Computed values

According to r2SCAN and r2SCAN+rVV10, Al2 S2 Te1 (I4_1md, tetragonal) has a maximum polar-mode LO frequency ω_LO of 503 cm⁻¹.
At the r²SCAN level, La6 O12 Te1 (R-3, rhombohedral) shows a maximum polar-mode LO frequency ω_LO of 635 cm⁻¹.
At the r²SCAN level, Sc2Se3 (Fddd) shows a maximum polar-mode LO frequency ω_LO of 306 cm⁻¹.
At the r2SCAN+U and HSE06 level, Ba3Hf2MoO9 (C2/m) shows a maximum polar-mode LO frequency ω_LO of 798 cm⁻¹.
According to r2SCAN and HSE06, calcium silver copper fluoride (Ca2AgCuF8) (P-1, triclinic) has a maximum polar-mode LO frequency ω_LO of 550 cm⁻¹.
According to r²SCAN, calcium molybdenum oxide (Ca2MoO5) (C2, monoclinic) has a maximum polar-mode LO frequency ω_LO of 869 cm⁻¹.
According to r2SCAN+U and HSE06, nickel tin fluoride (NiSn2F6) (C2/c, monoclinic) has a maximum polar-mode LO frequency ω_LO of 521 cm⁻¹.
According to r²SCAN, B12 Ca1 H12 (C2/c, monoclinic) has a maximum polar-mode LO frequency ω_LO of 2650 cm⁻¹.
According to r²SCAN, Ca3SeS2 (P-3m1) has a maximum polar-mode LO frequency ω_LO of 333 cm⁻¹.
At the r2SCAN and r2SCAN+rVV10 level, barium magnesium phosphide (Ba2Mg2P3) (C2/m, monoclinic) shows a maximum polar-mode LO frequency ω_LO of 371 cm⁻¹.
According to r2SCAN and r2SCAN+rVV10, Cd1 Se1 Te4 Zn4 (Imm2, orthorhombic) has a maximum polar-mode LO frequency ω_LO of 226 cm⁻¹.
According to r2SCAN and r2SCAN+rVV10, Al1 H8 N4 Rb1 (P4/n, tetragonal) has a maximum polar-mode LO frequency ω_LO of 3551 cm⁻¹.
According to r²SCAN, stannite-type CuZn2InSe4 has a maximum polar-mode LO frequency ω_LO of 234 cm⁻¹.
At the r2SCAN+rVV10 and HSE06 level, K6CoSe4 (P63mc) shows a maximum polar-mode LO frequency ω_LO of 217 cm⁻¹.
At the r2SCAN and r2SCAN+rVV10 level, ordered Hg0.5Cd0.5S (R3m, rhombohedral) shows a maximum polar-mode LO frequency ω_LO of 297 cm⁻¹.
At the PBEsol+U level, Ba3Fe2PtO9 (P63mc) shows a maximum polar-mode LO frequency ω_LO of 693 cm⁻¹.
According to r2SCAN and r2SCAN+rVV10, palladium vanadium sulfide (Pd3V2S8) (P-3m1, trigonal) has a maximum polar-mode LO frequency ω_LO of 589 cm⁻¹.
At the r2SCAN and r2SCAN+rVV10 level, Ga1 In1 Se2 Te2 Zn1 (P1, triclinic) shows a maximum polar-mode LO frequency ω_LO of 248 cm⁻¹.
According to r2SCAN+U and HSE06, Co1 H6 O6 Sr2 (P2_1/c, monoclinic) has a maximum polar-mode LO frequency ω_LO of 3718 cm⁻¹.
At the r2SCAN+U and HSE06 level, copper zinc nickel fluoride (CuZnNiF6) (P4_2nm, tetragonal) shows a maximum polar-mode LO frequency ω_LO of 553 cm⁻¹.
According to r²SCAN, As1 O4 Zr1 (Cm, monoclinic) has a maximum polar-mode LO frequency ω_LO of 990 cm⁻¹.
At the r2SCAN and r2SCAN+rVV10 level, bismuth indium sulfide (BiInS3) (P2_1/m, monoclinic) shows a maximum polar-mode LO frequency ω_LO of 307 cm⁻¹.
At the r2SCAN and HSE06 level, calcium copper oxide (Ca2Cu3O5) (Cmmm, orthorhombic) shows a maximum polar-mode LO frequency ω_LO of 712 cm⁻¹.
At the r²SCAN level, F6 Te1 Zn1 (R-3, rhombohedral) shows a maximum polar-mode LO frequency ω_LO of 533 cm⁻¹.